Calculated properties

Formula, Space group, System, Theory, Remark, Result, experiment
Na2HgF4, Fd-3m, -, r²SCAN, -, net spin moment 0.00 Bohr magnetons per atom, -
MgB2O4, C2/c, -, r²SCAN, -, net spin moment 0.00 Bohr magnetons per atom, -
LiHgReO4, F-43m, -, r²SCAN, -, ρ_calc 4.94 g/cm^3; signed distance to the hull of all other phases (positive above) 59 meV/atom; cohesive energy 4.64 eV/atom, -
Ni8H, Fm-3m, transition: Curie, "PBE linear response, Monte Carlo", -, Curie temperature from linear-response exchange parameters 384 K, -
NaSrBrCl2, P63mc, -, r²SCAN, -, high-frequency dielectric constant ε∞ 2.55; lowest zone-centre optical mode frequency 32 cm⁻¹; highest Γ-point phonon frequency including LO–TO splitting 249 cm⁻¹; average polar-mode frequency ⟨ω⟩ 75 cm⁻¹, -
CsBaZrF7, Cmcm, -, r²SCAN, -, formation energy from the elements -3.93 eV/atom, -
Hf3Pb2C2, R-3m, -, r²SCAN, -, ρ_calc 12.15 g/cm^3; cohesive energy 6.39 eV/atom; N(EF) 0.65 per eV per atom, -
Tl2La2Ti3O10, I4/mmm, -, r²SCAN, -, ρ_calc 6.96 g/cm^3; signed distance to the hull of all other phases (positive above) 10 meV/atom; cohesive energy 6.28 eV/atom, -
InGa2P2As, P3m1, -, GFN1-xTB (tight binding), -, lowest zone-centre optic mode frequency (negative when imaginary) 45.39 cm⁻¹, -
InBiPBr, -, "sheet, two layers, turned 180°, Bi over P", PBE+D3(BJ), -, interlayer binding energy of the bilayer 0.455 J m-2, -
WMoB, P3m1, -, r²SCAN, without LO-TO splitting, maximum zone-center phonon frequency (no LO-TO splitting) 692 cm⁻¹, -
Ge2SSe, Pmc21, "sheet, 1 layer", rev-vdW-DF2, -, cleaving energy 0.49 J m-2, -
LuHO, F-43m, -, the Bethe-Salpeter equation (on r2SCAN's bands), -, Bethe-Salpeter binding energy Eb of the first singlet exciton 0.686 eV; energy of the first non-dark singlet exciton relative to the lowest singlet 0.000 meV, -
Al4SbAs3, P-43m, -, GGA-PBEsol, doubtful, static k value 12.4, -
Zn3WN4, P-43m, -, LDA, -, formation energy from the elements -0.47 eV/atom, -
rutile-type PdF2, P4_2/mnm, -, GGA-PBEsol, -, lowest zone-centre optic mode frequency (negative when imaginary) 24.54 cm⁻¹, -
beta-GaO(OH), Pmn2_1, -, r2SCAN+rVV10, without LO-TO splitting, maximum zone-center phonon frequency (no LO-TO splitting) 2721 cm⁻¹, -
Co(OH)3, Cm, -, r2SCAN+U+rVV10, -, net spin moment 0.00 Bohr magnetons per atom, -
VAu4, I4/m, -, GGA-PBE, -, atomic volume 17.2 Å3/atom, -
δ-AuSn, P63/mmc, -, GGA-PBEsol, -, a-axis lattice constant 4.336 Å; c 5.540 Å; ρ_calc 11.62 g/cm^3; mean nearest-neighbour distance 2.816 Å; shortest Au nearest-neighbour distance 2.770 Å; distance from gold to the furthest atom in its first coordination sphere 2.861 Å, "a = 4.322, c = 5.523 Å (hP4), density = 11700 kg/m³ (δ)"
BaMg2Sb2, P-3m1, -, HSE06@PBE, -, calculated electronic band gap 1.37 eV, -
Nb2TaCN2, P3m1, -, r²SCAN, -, electrical resistivity at 300 K 22.6 μΩ-cm, -
Mg3Pd, Fm-3m, -, "r2SCAN, from the optical spectrum", -, Drude plasma frequency 7.53 eV, -
Hf3TiC4, Pm-3m, -, GGA-PBE, -, atomic volume 12.1 Å3/atom, -
body-centered cubic Li, -, "biaxially strained by -4.5% in the (001) plane, cell otherwise fixed", GGA-PBEsol, -, mean nearest-neighbour distance 2.886 Å; shortest Li nearest-neighbour distance 2.886 Å; distance from lithium to the furthest atom in its first coordination sphere 2.886 Å, -
1T-TiSe2, P-3m1, "sheet, 1 layer", LDA, -, cleaving energy 0.30 J m-2, -
NaAgIn4Sn, P4/mmm, -, isotropic Eliashberg theory in PBEsol, -, superconducting Tc within the isotropic approximation to Eliashberg theory 2.7 K, -
BiGaO3, Pcca, -, r²SCAN, -, ρ_calc 7.80 g/cm^3; signed distance to the hull of all other phases (positive above) 16 meV/atom; cohesive energy 4.41 eV/atom, -
ordered Sn0.2Si0.3Ge0.5, Cm, -, r²SCAN, doubtful: it includes the strain energy of another functional's geometry, formation energy from the elements 0.07 eV/atom, -
"4H-SiC, doped with 10^20.28 cm⁻³ Al, grown at 2200 °C with anion share 1", -, -, HSE06 with charged-cell correction, -, acceptor level EA 0.213 eV, -
CNOF5, P1, -, rev-vdW-DF2, -, formation energy from the elements -1.38 eV/atom, -
1T-LiTiS2, -, "biaxially strained by +1.6% in the (11-20) plane, cell otherwise fixed", GGA-PBEsol, -, electrical resistivity at 300 K 89.5 μΩ-cm, -